DFT results

Ru4C2SSe (space group P-6m2) by HSE03+SOC -> unit cell volume 100.5 Å³, number of formula units Z 1, volume per atom 12.57 Å³
HgCdBr4 (space group P-4m2) by PBE+D3 -> unit cell volume 202.0 Å³, number of formula units Z 1
Hg2Zn2SeTe3 (space group P-4m2) by HSE06 hybrid DFT -> unit cell volume 243.5 Å³, number of formula units Z 1, volume per atom 30.44 Å³
AlMg2AgSe4 (space group I-42m) by DFT (PBEsol) -> unit cell volume (Z = 2) 401.5 Å³
ZrTiSiGe (space group Pm) by DFT (PBE) -> unit cell volume 137.5 Å³, number of formula units Z 2, volume per atom 17.19 Å³
VTi3Si4 (space group Pmmm) by PW91 -> unit cell volume (8 atoms) 114.1 Å³
ZrAuAl (space group F-43m) by HSE06 hybrid DFT -> unit cell volume 247.6 Å³, number of atoms in the cell 12
Sc5YC4 (space group C2/m) by DFT (PBEsol) -> unit cell volume 337.2 Å³, number of formula units Z 2, volume per atom 16.86 Å³
ZrHf2GeO8 (space group Cmmm) by MACE-MPA-0 (machine-learned potential) -> unit cell volume (Z = 2) 290.4 Å³
Mn2BaSi2 (space group I4/mmm) by r2SCAN meta-GGA (remark: doubtful: it relaxed to a cell whose proportions differ from the given one's by over 8%) -> unit cell volume 207.4 Å³, number of formula units Z 2
BeCd2SeTe2 (space group I-4m2) by PET-OMat-S (machine-learned potential) -> unit cell volume (12 atoms) 351.8 Å³
PtAl2 (space group I4/mmm) by DFT-LDA -> unit cell volume 88.05 Å³, number of formula units Z 2, volume per atom 14.67 Å³